Computed values

| Crystal | Symmetry | Theory | Result |
|---|---|---|---|
| TmWC2 | Pnma | DFT (r2SCAN) | N_5d(E$_{F}$) of Tm in states/(eV·Tm atom) 0.26; N_5d(E$_{F}$) of W in states/(eV·W atom) 0.48; N_2p(E$_{F}$) of C in states/(eV·C atom) 0.16 |
| Ni$_{5}$Cu$_{2}$Zn$_{4}$ | No. 2 | DFT (r2SCAN) | N_3d(E$_{F}$) of Ni in states/(eV·Ni atom) 0.84; N_3d(E$_{F}$) of Cu in states/(eV·Cu atom) 0.13; N_3d(E$_{F}$) of Zn in states/(eV·Zn atom) 0.012 |
| TaNbP$_{2}$ | No. 44 | DFT (r2SCAN) | N_5d(E$_{F}$) of Ta in states/(eV·Ta atom) 0.070; N_4d(E$_{F}$) of Nb in states/(eV·Nb atom) 0.084; N_3p(E$_{F}$) of P in states/(eV·P atom) 0.009 |
| MgAgGa | No. 51 | DFT (r2SCAN) | N_4d(E$_{F}$) of Ag in states/(eV·Ag atom) 0.037; N_4s(E$_{F}$) of Ga in states/(eV·Ga atom) 0.079; N_4p(E$_{F}$) of Ga in states/(eV·Ga atom) 0.40 |
| YW$_{4}$O$_{12}$ | No. 69 | r²SCAN+U | N_4d(E$_{F}$) of Y in states/(eV·Y atom) 0.004; N_5d(E$_{F}$) of W in states/(eV·W atom) 0.38; N_2p(E$_{F}$) of O in states/(eV·O atom) 0.024 |
| ScNi$_{9}$Zn$_{2}$ | No. 123 | DFT (r2SCAN) | N_3d(E$_{F}$) of Sc in states/(eV·Sc atom) 0.29; N_3d(E$_{F}$) of Ni in states/(eV·Ni atom) 0.69; N_3d(E$_{F}$) of Zn in states/(eV·Zn atom) 0.026 |
| NbRh$_{2}$Zn | No. 59 | DFT (r2SCAN) | N_4d(E$_{F}$) of Nb in states/(eV·Nb atom) 0.83; N_4d(E$_{F}$) of Rh in states/(eV·Rh atom) 0.50; N_3d(E$_{F}$) of Zn in states/(eV·Zn atom) 0.016 |
| Ag$_{8}$Te$_{2}$S | No. 12 | DFT (r2SCAN) | N_4d(E$_{F}$) of Ag in states/(eV·Ag atom) 0.055; N_5s(E$_{F}$) of Te in states/(eV·Te atom) 0.020; N_5p(E$_{F}$) of Te in states/(eV·Te atom) 0.41; N_3p(E$_{F}$) of S in states/(eV·S atom) 0.49 |
| YMg2Cu2 | P21/m | DFT (r2SCAN) | N_4d(E$_{F}$) of Y in states/(eV·Y atom) 0.89; N_3d(E$_{F}$) of Cu in states/(eV·Cu atom) 0.060 |
| Mo2Ni3Pt3 | Immm | DFT (r2SCAN) | N_4d(E$_{F}$) of Mo in states/(eV·Mo atom) 0.76; N_3d(E$_{F}$) of Ni in states/(eV·Ni atom) 0.92; N_5d(E$_{F}$) of Pt in states/(eV·Pt atom) 0.53 |
| AcRh$_{2}$Al$_{5}$ | No. 71 | DFT (r2SCAN) | N_6d(E$_{F}$) of Ac in states/(eV·Ac atom) 0.47; N_5f(E$_{F}$) of Ac in states/(eV·Ac atom) 0.11; N_4d(E$_{F}$) of Rh in states/(eV·Rh atom) 0.38; N_3p(E$_{F}$) of Al in states/(eV·Al atom) 0.29 |
| SrPd$_{4}$Sn$_{6}$ | No. 121 | DFT (r2SCAN) | N_4d(E$_{F}$) of Sr in states/(eV·Sr atom) 0.31; N_4d(E$_{F}$) of Pd in states/(eV·Pd atom) 0.28; N_5s(E$_{F}$) of Sn in states/(eV·Sn atom) 0.13; N_5p(E$_{F}$) of Sn in states/(eV·Sn atom) 0.42 |
| CuSeF | No. 10 | DFT (r2SCAN) | N_3d(E$_{F}$) of Cu in states/(eV·Cu atom) 0.61; N_4p(E$_{F}$) of Se in states/(eV·Se atom) 0.44; N_2p(E$_{F}$) of F in states/(eV·F atom) 0.15 |
| Zn$_{3}$Al$_{9}$S$_{16}$ | No. 160 | DFT (r2SCAN) | N_3d(E$_{F}$) of Zn in states/(eV·Zn atom) 0.002; N_3p(E$_{F}$) of Al in states/(eV·Al atom) 0.057; N_3p(E$_{F}$) of S in states/(eV·S atom) 0.034 |
| VMo$_{5}$ | No. 65 | DFT (r2SCAN) | N_3d(E$_{F}$) of V in states/(eV·V atom) 0.51; N_4d(E$_{F}$) of Mo in states/(eV·Mo atom) 0.40 |
| ZrSnSe$_{4}$ | No. 31 | r²SCAN+rVV10 | N_4d(E$_{F}$) of Zr in states/(eV·Zr atom) 0.099; N_5s(E$_{F}$) of Sn in states/(eV·Sn atom) 0.086; N_5p(E$_{F}$) of Sn in states/(eV·Sn atom) 0.007; N_4p(E$_{F}$) of Se in states/(eV·Se atom) 0.18 |